AM05 predicts that Al8NP7 (space group P-4m2) has a unit cell volume (16 atoms) of 304.9 Å³.
DFT (PBEsol) gives La2ScAlO6 (space group R-3) a cell volume V (hexagonal axes) of 356.6 Å³ and a number of formula units Z of 3.
r2SCAN meta-GGA gives RbPtH2 (space group Cmcm) a cell volume V of 322.8 Å³ and a number of formula units Z of 4.
r2SCAN meta-GGA predicts that Rh3Pb2S2 (space group R-3m) has a volume of the conventional unit cell (hexagonal axes) of 399.3 Å³, a number of formula units Z of 3 and a volume per atom of 19.01 Å³.
DFT (PBE) predicts that W3RuN4 (space group P3m1) has a conventional cell volume of 94.25 Å³, a number of atoms in the cell of 8 and a volume per atom of 11.78 Å³.
r²SCAN+rVV10 predicts that CsIrPtSb2 (space group I-4m2) has a unit cell volume of 272.2 Å³ and a number of atoms in the cell of 10.
MACE-MPA-0 (machine-learned potential) predicts that Au2PbCO (space group Amm2) (remark: doubtful: it relaxed to a cell whose proportions differ from the given one's by over 8%) has a unit cell volume (20 atoms) of 375.7 Å³.
r2SCAN meta-GGA predicts that Sr4Ru2TeO12 (space group C2/m) has a unit cell volume (38 atoms) of 490.6 Å³.
r2SCAN meta-GGA predicts that Co8P8Te5Se3 (space group P1) has a cell volume V (24 atoms) of 386.8 Å³ and a volume per atom of 16.11 Å³.
r2SCAN meta-GGA gives Ca3CdZn2N2As2 (space group Pm) a unit-cell volume (10 atoms) of 188.6 Å³.
r²SCAN+SOC gives Ge3SnS2Se2 (space group Cmmm) a unit cell volume of 355.9 Å³ and a number of formula units Z of 2.
SevenNet-l3i5 (machine-learned potential) gives Ca2HfSnO6 (space group Fm-3m) a conventional cell volume (Z = 4) of 544.3 Å³ and a volume per atom of 13.61 Å³.